crystal & symmetry & theory & remark & result \\
\hline
Sr2Y2S5 & P21/m & r²SCAN & - & unit cell volume (Z = 4) 922.0 Å³ \\
rhombohedral Zr$_{3}$TiSn$_{4}$O$_{12}$ & R3m & HSE06 & - & cell volume (hexagonal axes) 846.0 Å³; number of formula units Z 3 \\
trigonal TlZnRhI$_{6}$ & P312 & r²SCAN & - & cell volume 340.1 Å³; number of formula units Z 1 \\
Mn8BC3 & P422 & PBEsol & - & cell volume V 99.72 Å³; number of formula units Z 1 \\
trigonal CoAg$_{3}$C$_{6}$N$_{6}$ & P$\bar{3}$1m & PBEsol & doubtful: two programs disagree under PBEsol & unit-cell volume 278.2 Å³; number of atoms in the cell 16; volume per atom 17.39 Å³ \\
TaMoRu4Pt2 & No. 139 & SevenNet-l3i5 (machine-learned potential) & - & unit cell volume 240.6 Å³; number of atoms in the cell 16 \\
orthorhombic Zn$_{2}$CdS$_{3}$ & Cmc2$_{1}$ & r²SCAN & - & unit-cell volume 511.9 Å³; number of formula units Z 4 \\
monoclinic TeSePtS$_{6}$ & Cm & rVV10 & - & cell volume (Z = 2) 408.1 Å³; volume per atom 22.67 Å³ \\
ZnSiSb2 & P4/mmm & vdW-DF & - & unit cell volume (4 atoms) 100.8 Å³ \\
monoclinic Ni$_{6}$Au$_{3}$Zn$_{2}$Cu & C2/m & PET-OMat-S (machine-learned potential) & - & unit-cell volume 313.9 Å³; number of atoms in the cell 24 \\
B2 YAg & - & PET-OMATPES (a learned potential that was trained on r2SCAN), at its own relaxed structure and not DFT's & - & cell volume V 47.68 Å³; number of formula units Z 1; volume per atom 23.84 Å³ \\
coesite (SiO$_{2}$) & - & PET-OMat-S (machine-learned potential) & - & cell volume (48 atoms) 569.8 Å³ \\
rhombohedral Sc$_{2}$AsPO$_{6}$ & R3m & rSCAN & - & unit cell volume (hexagonal axes, 30 atoms) 428.9 Å³ \\
rhombohedral NiZr(BO$_{3}$)$_{2}$ & R$\bar{3}$ & r2SCAN+U & - & conventional cell volume (hexagonal axes) 292.8 Å³; number of atoms in the cell 30 \\
PdNiGeSi & P21 & PBEsol & - & unit cell volume 111.4 Å³; number of atoms in the cell 8 \\
orthorhombic Pd$_{2}$CuAl & Cmmm & r²SCAN & - & cell volume V 109.0 Å³; number of atoms in the cell 8 \\
LiScO2 & P41212 & MACE-MPA-0 (machine-learned potential) & - & volume of the conventional unit cell 213.1 Å³; number of atoms in the cell 16 \\
OsGa3 & P42/mnm & r²SCAN & - & unit cell volume (Z = 4) 285.6 Å³ \\
CaCu5-type LaCo$_{5}$ & P6/mmm & LAK & - & cell volume V (Z = 1) 95.54 Å³; volume per atom 15.92 Å³ \\
monoclinic Ti$_{2}$RuFeO$_{6}$ & Cm & MACE-MPA-0 (machine-learned potential) & doubtful: it relaxed to a cell whose proportions differ from the given one's by over 8% & volume of the conventional unit cell 296.3 Å³; number of atoms in the cell 20 \\
monoclinic In$_{8}$P$_{3}$As$_{2}$Sb$_{3}$ & Pm & PET-OMAD-S (machine-learned potential) & - & cell volume V 469.4 Å³; number of formula units Z 1; volume per atom 29.34 Å³ \\
rhombohedral GaAlSe$_{3}$ & R3c & MACE-MPA-0 (machine-learned potential) & - & cell volume V (hexagonal axes) 647.8 Å³; number of atoms in the cell 30 \\
monoclinic Ba$_{2}$HgO$_{2}$Br$_{2}$ & C2/m & SevenNet-l3i5+D3(BJ) (machine-learned potential) & - & volume of the conventional unit cell 375.0 Å³; number of formula units Z 2 \\
tetragonal VTa$_{2}$B$_{2}$ & P4/mbm & r²SCAN & - & unit cell volume 116.2 Å³; number of formula units Z 2; volume per atom 11.62 Å³ \\